## YZrSb [I4/mmm]
DFT (r2SCAN) results
remark: the magnetic order is undecided
largest atomic moment: 0.10 μB
magnetisation: 0.06 T
size of the spin polarisation at Fermi level: 26 %
lead of parallel spins over the best other order: 0.0 meV per magnetic atom

## W2Fe6C [Cmmm]
DFT (r2SCAN) results
largest atomic moment: 2.77 μB
magnetisation: 1.55 T
size of the spin polarisation at Fermi level: 5 %
lead of parallel spins over the best other order: 40.5 meV per magnetic atom

## Ni7Pt2 [C2/m]
DFT (r2SCAN) results
largest atomic moment: 0.93 μB
magnetisation: 0.69 T
size of the spin polarisation at Fermi level: 64 %
lead of parallel spins over the best other order: 21 meV per magnetic atom

## Fe3IrO6 [Ia-3]
r2SCAN+U results
remark: the magnetic order is undecided
largest atomic moment: 3.93 μB
magnetisation: 0.00 T
lead of parallel spins over the best other order: -101.7 meV per magnetic atom